Computed values

With PBEsol, we obtain for tetragonal CaTiIrAl (P4₂22) a cell volume V (Z = 4) of 268.2 Å³.

Calculations on cubic Y₃UBi₄ (Pm3̄m) with HSE06 yield a volume of the conventional unit cell (Z = 1) of 257.8 Å³.

With PET-OMAD-S (machine-learned potential), we obtain for orthorhombic HfZrGe₂ (Pmc2₁) a unit cell volume (8 atoms) of 144.7 Å³.

Calculations on tetragonal MgScHf (I4mm) with HSEsol yield a volume of the conventional unit cell of 135.7 Å³ and a number of atoms in the cell of 6.

Calculations on InAlAsP (P3m1) with MACE-MPA-0 (machine-learned potential) yield a cell volume V (4 atoms) of 99.49 Å³ and a volume per atom of 24.87 Å³.

With PBEsol, we obtain for tetragonal Nb₂WMo₂ (I4/mmm) a cell volume (Z = 2) of 161.9 Å³ and a volume per atom of 16.19 Å³.

Calculations on tetragonal SrZn₂Al₂ (I4/mmm) with PBEsol yield a conventional cell volume of 199.0 Å³ and a number of atoms in the cell of 10.

With r2SCAN, we obtain for monoclinic KCu₄AsS₄ (P2₁) a unit-cell volume (Z = 2) of 388.2 Å³.

With r2SCAN+rVV10, we obtain for Ho2CuGe4O12 (P-1) a cell volume V (Z = 1) of 245.9 Å³.

With PBEsol, we obtain for La4CuGa (P4/mmm) a conventional cell volume (Z = 1) of 161.7 Å³.

With r2SCAN, we obtain for orthorhombic Ti₆SiC₄ (Cmcm) a cell volume V of 518.3 Å³ and a number of formula units Z of 4.

Calculations on cubic Ti₆PtGe (Pm3̄) with PBEsol yield a conventional cell volume (Z = 1) of 123.6 Å³.